Simulation summary

We ran r2SCAN+rVV10 on a film of cubic ZnSe(110) on cubic Ge(110) and found that its separation work is 1.53 J/m2, its shortest nearest-neighbour distance across the interface is 2.40 Å and its interface dipole barrier is -0.105 eV. We ran r²SCAN on MgRuSi (I4mm) and found that its ⟨V_Bader⟩(Mg) is 5.4 Å^3, its ⟨V_Bader⟩(Ru) is 22.2 Å^3 and its ⟨V_Bader⟩(Si) is 16.1 Å^3. We ran r²SCAN on Na6Ca3P4S16 (R3m) and found that its average Bader charge of Na is 0.87 e, its average Bader charge of Ca is 1.56 e, its average Bader charge of P is 1.51 e and its average Bader charge of S is -1.00 e. We ran r2SCAN+rVV10 on monoclinic NaBaSbS3 (P21/c) and found that its number of electrons in occupied 5p states per Ba atom is 6.0, its barycentre of the filled part of the Ba 5p band referenced to the valence band edge Ev is -11.92 eV, its number of electrons in occupied 5s states per Sb atom is 1.7, its barycentre of the filled part of the Sb 5s band referenced to the valence band edge Ev is -8.44 eV, its number of electrons in occupied 5p states per Sb atom is 2.6 and its number of electrons in occupied 3p states per S atom is 5.0.